Computed values

| crystal | space group | method | result |
|---|---|---|---|
| Fe6Ni5Cu | Cmmm | r2SCAN | first-neighbor distance r(Fe–Fe) 2.49 Å; distance between the nearest iron and nickel atoms 2.50 Å; distance between the nearest nickel and copper atoms 2.50 Å |
| Sr2Ca6Mg | P-6m2 | r2SCAN | distance between the nearest calcium and magnesium atoms 3.50 Å; first-neighbor distance r(Ca–Ca) 3.70 Å; first-neighbor distance r(Sr–Sr) 3.98 Å |
| Pd2PtCu5 | I4/mmm | r2SCAN | first-neighbor distance r(Cu–Cu) 2.58 Å; distance between the nearest platinum and copper atoms 2.58 Å; distance between the nearest palladium and copper atoms 2.62 Å |
| In8Te12S3 | C2/c | r2SCAN+rVV10 | distance between the nearest indium and sulfur atoms 2.49 Å; distance between the nearest indium and tellurium atoms 2.75 Å |
| La4IrGa3 | Pmm2 | r2SCAN | distance between the nearest iridium and gallium atoms 2.63 Å; first-neighbor distance r(Ga–Ga) 2.66 Å; distance between the nearest lanthanum and iridium atoms 2.95 Å; distance between the nearest lanthanum and gallium atoms 3.14 Å |
| Ba2Pt6GaSn | C2/m | r2SCAN | distance between the nearest platinum and gallium atoms 2.54 Å; distance between the nearest platinum and tin atoms 2.65 Å; distance between the nearest barium and platinum atoms 3.26 Å |
| Na2SrNpTe4 | P2/m | r2SCAN+rVV10 | distance between the nearest neptunium and tellurium atoms 3.04 Å; distance between the nearest sodium and tellurium atoms 3.16 Å; distance between the nearest strontium and tellurium atoms 3.26 Å |
| AgMnSeF2 | P4/mmm | r2SCAN | distance between the nearest manganese and fluorine atoms 1.94 Å; distance between the nearest silver and selenium atoms 2.74 Å; distance between the nearest manganese and selenium atoms 2.74 Å |
| PbScO2F | P4mm | r2SCAN | distance between the nearest scandium and fluorine atoms 2.03 Å; distance between the nearest scandium and oxygen atoms 2.08 Å; distance between the nearest lead and oxygen atoms 2.42 Å |
| Cs6H2BrF3 | C2/m | r2SCAN+rVV10 | distance between the nearest cesium and fluorine atoms 2.92 Å; distance between the nearest cesium and hydrogen atoms 3.16 Å; distance between the nearest cesium and bromine atoms 3.42 Å |
| VCr2C | Cmcm | r2SCAN | distance between the nearest chromium and carbon atoms 2.06 Å; distance between the nearest vanadium and carbon atoms 2.24 Å |
| Mg14CdZnO16 | Pmmm | r2SCAN | distance between the nearest magnesium and oxygen atoms 2.00 Å; distance between the nearest zinc and oxygen atoms 2.00 Å; distance between the nearest cadmium and oxygen atoms 2.13 Å |
| HfNbSe4 | C2/m | r2SCAN+rVV10 | distance between the nearest niobium and selenium atoms 2.61 Å; distance between the nearest hafnium and selenium atoms 2.65 Å |
| RuNb3S6 | P6_322 | r2SCAN | distance between the nearest ruthenium and sulfur atoms 2.39 Å; distance between the nearest niobium and sulfur atoms 2.47 Å |
| K2Y2NpO6 | C2/m | r2SCAN | distance between the nearest neptunium and oxygen atoms 2.22 Å; distance between the nearest yttrium and oxygen atoms 2.26 Å; distance between the nearest potassium and oxygen atoms 2.84 Å |
| Dy2HfS5 | Pnma | r2SCAN | distance between the nearest hafnium and sulfur atoms 2.51 Å; distance between the nearest dysprosium and sulfur atoms 2.81 Å |
| Ce2TiWN6 | P21/c | r2SCAN | distance between the nearest tungsten and nitrogen atoms 2.00 Å; distance between the nearest titanium and nitrogen atoms 2.04 Å; distance between the nearest cerium and nitrogen atoms 2.32 Å |
| La3Ag2Ga | P4/mmm | r2SCAN | distance between the nearest lanthanum and gallium atoms 3.25 Å; distance between the nearest lanthanum and silver atoms 3.29 Å |
| Sc3Ru2Cd | P4/mmm | r2SCAN | distance between the nearest scandium and ruthenium atoms 2.72 Å; distance between the nearest scandium and cadmium atoms 3.11 Å |
| BiInS2 | C2/c | r2SCAN+rVV10 | distance between the nearest indium and sulfur atoms 2.55 Å; distance between the nearest bismuth and sulfur atoms 2.80 Å |
| Ag3PuCl8 | C2/m | r2SCAN+rVV10 | distance between the nearest silver and chlorine atoms 2.52 Å; distance between the nearest plutonium and chlorine atoms 2.61 Å |
| Ba2In4GaAl3 | P-4m2 | r2SCAN | distance between the nearest indium and aluminum atoms 2.74 Å; distance between the nearest indium and gallium atoms 2.83 Å; distance between the nearest barium and indium atoms 3.65 Å |
| NaSi6 | Cmcm | r2SCAN | first-neighbor distance r(Si–Si) 2.36 Å; distance between the nearest sodium and silicon atoms 3.19 Å |
| Rb2Np3RuO12 | P-1 | r2SCAN+U | distance between the nearest ruthenium and oxygen atoms 1.90 Å; distance between the nearest neptunium and oxygen atoms 1.95 Å; distance between the nearest rubidium and oxygen atoms 3.22 Å |